Cs₂Ni₃S₄ (P6₃/mmc)
functional: r²SCAN + spin-orbit coupling
remark: The undoped crystal's own electrons and holes change the coefficient by 10 μV/K or more up to 10¹⁹ per cm³ at 900 K, and the second set's often at heavier doping and lower temperature too. Those values, of which some even have their sign reversed, hang on the gap, and on giving electrons and holes the same relaxation time. r2SCAN usually makes a gap too narrow
undoped Seebeck coefficient with scattering by density of states (600 K): -659 μV/K
undoped Seebeck coefficient with scattering by density of states (900 K): -528 μV/K

NiGeS₃ (C2/m)
functional: r²SCAN + spin-orbit coupling
remark: The undoped crystal's own electrons and holes change the coefficient by 10 μV/K or more up to 10¹⁹ per cm³ at 900 K, and the second set's often at heavier doping and lower temperature too. Those values, of which some even have their sign reversed, hang on the gap, and on giving electrons and holes the same relaxation time. r2SCAN usually makes a gap too narrow
undoped Seebeck coefficient with scattering by density of states (600 K): -784 μV/K
undoped Seebeck coefficient with scattering by density of states (900 K): -529 μV/K

chalcopyrite MgSnAs₂
functional: HSE06 + spin-orbit coupling
undoped Seebeck coefficient with scattering by density of states (900 K): -698 μV/K

Ag₆Te₂Se (C2/m)
functional: r²SCAN + spin-orbit coupling
remark: The undoped crystal's own electrons and holes change the coefficient by 10 μV/K or more up to 10¹⁹ per cm³ at 300 K, up to 10²⁰ at 600 K and up to 10²⁰ at 900 K, and the second set's often at heavier doping and lower temperature too. Those values, of which some even have their sign reversed, hang on the gap, and on giving electrons and holes the same relaxation time. r2SCAN usually makes a gap too narrow. HSE06 gives these bands a gap of 0.07 eV
undoped Seebeck coefficient with scattering by density of states (300 K): -83 μV/K
undoped Seebeck coefficient with scattering by density of states (600 K): -93 μV/K
undoped Seebeck coefficient with scattering by density of states (900 K): -88 μV/K